Simulation summary

- Li7Ge2 (#65), (100) slab, terminated by 2 Li over Li3Ge: DFT (r2SCAN) work function φ 2.5 eV
- copper divanadate (#2): GW (G0W0 from r2SCAN) quasiparticle weight at the valence band maximum 0.68, quasi-particle pole strength at the conduction band bottom 0.65
- Y4As2PSe (P2/m): DFT (r2SCAN) DOS-weighted average of E − E_F over occupied P 3p states -3.10 eV, selenium 4p occupation number per atom 4.7, DOS-weighted average of E − E_F over occupied Se 4p states -4.79 eV
- CoRh2Pt6 (#12): DFT (r2SCAN) PDOS(E_F) of cobalt 3d orbitals per eV per atom of Co 0.98, PDOS(E_F) of rhodium 4d orbitals per eV per atom of Rh 1.19, PDOS(E_F) of platinum 5d orbitals per eV per atom of Pt 0.82
- ZnMoO4 (P-1): DFT (r2SCAN) c_v at 298 K 0.501 J/(g K)
- MoSe3 (P-1): r2SCAN+rVV10 formation energy -0.3 eV per atom
- ZnGaSn (F-43m): DFT (r2SCAN) interband contribution to ε_2 at 3 eV 5.0, interband contribution to ε_2 at 5 eV 3.1
- Sr2PtInO6 (#225): DFT (r2SCAN) Pt spin moment magnitude (with SOC) 0.05 μB, total spin magnetic moment with spin-orbit coupling 0.14 μB per formula unit